Computed values

1. BeMg4SSe4 (#160): PET-OMat-S (machine-learned potential) isotropic shear modulus μ (Hill approximation) 17.98 GPa, aggregate Young's modulus Y (VRH) 48.18 GPa, second-order elastic constant C11 75.63 GPa, second-order elastic constant C12 36.63 GPa, second-order elastic constant C13 32.52 GPa, second-order elastic constant C33 97.28 GPa
2. ScMg2SnC (#123), 119Sn Mössbauer spectrum: r2SCAN Sn Mössbauer shift δ (w.r.t. CaSnO3 or SnO2) 1.95 mm/s, Sn quadrupole splitting -0.89 mm/s, electric field gradient V_zz at Sn 10.7 ×10²¹ V/m², asymmetry parameter η of the Sn EFG tensor 0.00
3. I-43d Sc4C3(100) on P21/c TaON(100): r2SCAN+rVV10 minimum atom–atom distance between film and substrate 1.96 Å
4. K2TlBi2F10 (#83): HSE06 calculated VBM–CBM gap 3.23 eV
5. Ba3LaS4 (Cmmm): r2SCAN+rVV10 ⟨q_Bader⟩(Ba) 1.37 e, ⟨q_Bader⟩(La) 1.81 e, ⟨q_Bader⟩(S) -1.48 e
6. La3Pt2 (#148): r2SCAN real part of the dielectric constant at a wavelength of 633 nm -8.6, imaginary permittivity ε″ at 633 nm 13
7. Ba3Mn2TiO9 (P63/mmc): r2SCAN+U highest spin moment in any atom-centred sphere 2.58 Bohr magnetons, relative energy of the lowest-lying non-altermagnetic spin structure (lowest altermagnet taken as zero) -11 meV per magnetic atom
8. HgGaF6 (#2): r2SCAN effective hole mass at 16 degrees from the direction perpendicular to the a–c plane 2.8 mₑ, hole mass 11° off [011] 7.0 mₑ, m_h* (14° from a) 8.6 mₑ
9. ZnSn0.25Si0.75As2 (I-42d), random alloy: r2SCAN+rVV10 enthalpy of mixing 9.5 meV per atom, solid-solution interaction parameter W 0.203 eV per shared site, calculated density 4.99 g/cm³, volume in excess of the Vegard's law prediction 0.0 %
10. HfZr2TaN4 (#10): r2SCAN interband part of Im ε(ω) at a photon energy of 0.5 eV 94, interband part of Im ε(ω) at a photon energy of 0.75 eV 30, interband part of Im ε(ω) at a photon energy of 1 eV 12, interband part of Im ε(ω) at a photon energy of 1.25 eV 6.0, interband part of Im ε(ω) at a photon energy of 1.5 eV 3.8, interband part of Im ε(ω) at a photon energy of 2 eV 2.3
11. MgPSe3/In2Se3-down van der Waals heterostructure: r2SCAN+rVV10 with HSE06 band edges (remark: this method failed a lab check: barrier for holes) valence band offset of In2Se3-down with respect to MgPSe3 1.10 eV
12. Co7Sn (#225): LDA+SOC density of electronic states g(E) within roughly 0.2 eV on either side of the Fermi level 1.476 states/eV per atom, largest single-site spin moment (m_max) 1.526 Bohr magnetons, maximum on-site orbital magnetic moment (absolute value) 0.075 Bohr magnetons
13. body-centered tetragonal In(101) grown on trigonal SrMg2As2(0001): r2SCAN+rVV10 minimum atom–atom distance between film and substrate 2.95 Å, dipole potential step across the interface 0.73 eV
14. a-In0.62Si0.19Zn0.19O1.5: r2SCAN with HSE06's shift (remark: a learned potential made the glass) refractive index at 633 nm 1.979
15. KMnF6 (#2): r2SCAN+U Curie transition temperature 25 K, T_ord (mean field) 38 K, θ_CW 38 K, width of the magnon spectrum 18 meV, D_sw 32 meV Å², exchange stiffness constant 0.24 pJ/m
16. BaAlBr6 (Fm-3m): r2SCAN density of electronic states g(E) within roughly 0.2 eV on either side of the Fermi level 1.349 states/eV per atom
17. HfFe4Al8 (I4/mmm), at 7.5 GPa: PBEsol volume 13.0 Å3/atom
18. C16H17CuNO4S (P-1): r2SCAN+rVV10 volume 9.7 Å3/atom
19. YCo4Ga (#216): r2SCAN (remark: without LO-TO splitting) highest-frequency Γ mode without LO–TO splitting 287 cm^-1
20. Hf6P2As (#189): HSE06 density of electronic states g(E) within roughly 0.2 eV on either side of the Fermi level 0.448 states/eV per atom
21. MgSc2InN (#123): PBEsol (remark: without LO-TO splitting) highest-frequency Γ mode without LO–TO splitting 482 cm^-1
22. Y2Pt6B (P-3m1): r2SCAN volume-normalised absorption cross-section of a small spherical particle in water over 400–700 nm 10 μm²/μm³, volume-normalised absorption cross-section of a small spherical particle in water over 700–1350 nm 3.5 μm²/μm³
23. LaHf3N4 (P63/mmc): r2SCAN, at 300 K with vibrations r2SCAN volume at 300 K including vibrational effects 13.04 Å3/atom
24. (001) Li2O surface (#136), t_film = 18.4 Å: SevenNet-0 (machine-learned potential) surface formation energy 1.04 J m⁻²
25. AgZn2InSe4 (#121), light: sun, lifetime: 1, gap: HSE06, bands: hse06: a photovoltaic cell's simulation (drift-diffusion, with HSE06's gap and carriers and r2SCAN+rVV10's spectrum) solar-to-electric conversion efficiency 19.0 %, open-circuit voltage under solar illumination 0.81 V, short-circuit photocurrent normalised to incident solar power 298 mA/W, solar cell fill factor in sunlight 78 %
26. Hf6Ni16Si7 (Fm-3m): r2SCAN electric field gradient V_zz at Hf 13.8 ×10²¹ V/m², asymmetry parameter η of the Hf EFG tensor 0.00, modulus of the hafnium nuclear quadrupole coupling e²Qq/h 1126 MHz, frequency of the uppermost Hf NQR line 241 MHz
27. (110) PrMnB4 surface (#55), outermost layer PrB, subsurface B: r2SCAN work function Φ 3.03 eV
28. ScMoB4 (#191): r2SCAN bare plasma frequency ω_pl 5.68 eV, Fermi-surface rms average of v_F 6.21 ×10⁵ m/s, electrical resistivity times electron MFP 9.99 ×10⁻¹⁶ Ω m², lowest Drude plasma frequency 4.90 eV, maximum plasma frequency 6.04 eV, ρλ product along the best axis 9.09 ×10⁻¹⁶ Ω m²
29. ordered GeTe0.5Se0.5 (#160), at 600 kelvin: r2SCAN+rVV10 ω at 50% κ_ph accumulation (100 nm grains) 54 cm^-1, ω at 90% κ_ph accumulation (100 nm grains) 88 cm^-1
30. C10H13NO4 (P-1): r2SCAN+rVV10 C 2p PDOS per atom integrated over occupied states 2.6, mean energy of the filled carbon 2p states measured from the valence band edge -5.04 eV, H 1s PDOS per atom integrated over occupied states 0.7, mean energy of the filled hydrogen 1s states measured from the valence band edge -5.05 eV, O 2p PDOS per atom integrated over occupied states 4.5, mean energy of the filled oxygen 2p states measured from the valence band edge -3.77 eV
31. Pr2ZrS5 (Pnma), at 300 K: r2SCAN phonon frequency below which 50% of the heat is carried 46 cm^-1, phonon frequency below which 90% of the heat is carried 126 cm^-1
32. rhombohedral As(0001) grown on trigonal MgBr2(0001): r2SCAN+rVV10 minimum atom–atom distance between film and substrate 3.89 Å, dipole potential step across the interface 0.221 eV